At the PBEsol level, Cd3SbCl3 in Pm-3m shows a cell volume V (7 atoms) of 178.0 Å³ and a volume per atom of 25.43 Å³.

At the WC level, zinc blende GaAs shows a cell volume V (8 atoms) of 185.0 Å³.

According to PET-OMat-S (machine-learned potential), tetragonal BaAgGa6 in No. 123 has a cell volume V of 176.0 Å³ and a number of formula units Z of 1.

At the PBEsol level, KRb2Tl3I6 in C2/m (remark: doubtful: it relaxed to a cell whose proportions differ from the given one's by over 8%) shows a cell volume V of 1053 Å³ and a number of atoms in the cell of 24.

At the r2SCAN level, trigonal BeB2C2 in No. 164 shows a cell volume V (5 atoms) of 39.45 Å³.

According to HSE06, tetragonal BaMnSn in No. 129 has a cell volume V of 191.0 Å³ and a number of atoms in the cell of 6.

At the PET-OMat-S (machine-learned potential) level, trigonal CoNiSe2 in No. 164 shows a cell volume V (4 atoms) of 60.05 Å³ and a volume per atom of 15.01 Å³.

At the r2SCAN level, orthorhombic La2RhO4 in No. 64 shows a cell volume V of 409.1 Å³ and a number of atoms in the cell of 28.

At the r2SCAN level, orthorhombic CoNiCuAl3 in No. 38 shows a cell volume V of 143.0 Å³ and a number of formula units Z of 2.

According to HSE06, trigonal Ba3Sc2IrO9 in No. 164 has a cell volume V of 207.2 Å³, a number of atoms in the cell of 15 and a volume per atom of 13.81 Å³.

According to PBEsol, hexagonal SnSe in No. 194 has a cell volume V of 106.5 Å³, a number of atoms in the cell of 4 and a volume per atom of 26.64 Å³.

At the MS-PBEl level, cubic SrCd5 in No. 216 shows a cell volume V (Z = 4) of 609.9 Å³ and a volume per atom of 25.41 Å³.

According to r2SCAN+U, AgCuInF6 in C2/c has a cell volume V (36 atoms) of 524.5 Å³.

According to HSE06, monoclinic SbAsO4 in No. 11 has a cell volume V of 195.7 Å³, a number of atoms in the cell of 12 and a volume per atom of 16.31 Å³.

According to MACE-MPA-0 (machine-learned potential), hexagonal Ag3Cu3Ga2 in No. 187 has a cell volume V of 122.0 Å³ and a number of atoms in the cell of 8.

At the r2SCAN level, orthorhombic Sc2MgIr3 in No. 65 shows a cell volume V of 191.3 Å³ and a number of atoms in the cell of 12.

At the vdW-DF3-opt1 level, monoclinic ZrTiS6 in No. 6 shows a cell volume V (8 atoms) of 154.4 Å³.

At the r2SCAN level, tetragonal Ba2YCu3O6 shows a cell volume V (12 atoms) of 176.2 Å³ and a volume per atom of 14.68 Å³.

According to r2SCAN+U, orthorhombic VB4O7 in No. 63 has a cell volume V of 371.5 Å³, a number of atoms in the cell of 48 and a volume per atom of 7.740 Å³.

At the r2SCAN level, orthorhombic RhPdBi6 in No. 59 shows a cell volume V (32 atoms) of 939.5 Å³.

According to MACE-MPA-0 (machine-learned potential), HfMoTiO6 in Imm2 has a cell volume V (Z = 2) of 187.6 Å³.

At the GFN1-xTB (tight binding) level, PbSi5N8 in F-43m shows a cell volume V of 555.3 Å³ and a number of atoms in the cell of 56.

According to r2SCAN, anatase-type SnO2 in No. 141 has a cell volume V (Z = 4) of 163.0 Å³ and a volume per atom of 13.59 Å³.

According to vdW-DF-cx, orthorhombic CsYHgSe3 in No. 63 has a cell volume V (24 atoms) of 728.7 Å³.